First-principles data

Crystal & Space group & System & Functional & Median heat-carrier MFP [nm] & Median group velocity of heat-carrying phonons [km/s] & Median heat-carrier lifetime [ps] \\
\hline
Tm₂CaS₄ & Pnma & at 300 K & r2SCAN & 47 & 2.3 & 17 \\
2H-CrCuO₂ & - & at 600 K & r2SCAN+U & 44 & 3.8 & 9.5 \\
AuCoO₂ & R3̄m & at 600 K & r2SCAN+U & 37 & 4.0 & 8.2 \\
SnMnGeO₆ & P4₂nm & at 600 K & r2SCAN+U & 31 & 4.1 & 6.9 \\
Ca4SiP4 & P42/nmc & at 600 K & r2SCAN & 20 & 3.6 & 4.7 \\
CuMnP₂O₈ & P2₁/m & at 600 K & r2SCAN+U & 3.2 & 2.6 & 1.1 \\
V₂SiO₅ & Fddd & at 600 K & r2SCAN+U & 7.5 & 4.0 & 1.8 \\
cubic NiRbF₃ & - & at 300 K & r2SCAN+U & 11 & 2.7 & 4.2 \\
CrAgTe₂ & R3m & at 300 K & r2SCAN+rVV10 & 81 & 1.6 & 50 \\
GaAuSe₂ & P4₂/m & at 300 K & r2SCAN+rVV10 & 17 & 1.3 & 18 \\
double perovskite NbInSr₂O₆ & P2₁/c & at 300 K & r2SCAN & 23 & 3.0 & 6.7 \\
IrScSrO₆ & P312 & at 300 K & r2SCAN & 19 & 2.2 & 8.1 \\
PtZnO₃ & R3̄ & at 300 K & r2SCAN & 60 & 2.8 & 19 \\
PbB₄O₇ & Pmn2₁ & at 300 K & r2SCAN & 12 & 3.0 & 3.5 \\
Ca2Pt3O8 & C2/m & at 600 K & r2SCAN & 33 & 2.6 & 11 \\
TaIrBa₂O₆ & Fm3̄m & at 600 K & r2SCAN & 9.5 & 2.8 & 4.2 \\